## CaMnWO6 [P312]
WC results
calculated electronic band gap: 1.74 eV